Simulation summary

Sn₂Sc₂O₇ in No. 59; r²SCAN; G 80 GPa; Young's modulus 210 GPa
Ta3GeC2 in P63/mmc; r²SCAN; G 114 GPa; Young's modulus 297 GPa; Poisson's ratio ν 0.30; density ρ 13.5 g/cm^3; bulk modulus B 251 GPa; universal anisotropy index (5G_V/GR + KV/KR − 6) 0.40
SrF₄ in No. 12; r²SCAN; G 23.2 GPa; Young's modulus 57.4 GPa; Poisson's ratio ν 0.24; density ρ 3.96 g/cm^3; bulk modulus B 17.5 GPa; universal anisotropy index (5G_V/GR + KV/KR − 6) 8.0
RhNi₂Mg₂Sc₅ in No. 127; r²SCAN; G 31.7 GPa; Young's modulus 84.5 GPa; Poisson's ratio ν 0.33; density ρ 4.25 g/cm^3; bulk modulus B 84.8 GPa; universal anisotropy index (5G_V/GR + KV/KR − 6) 0.21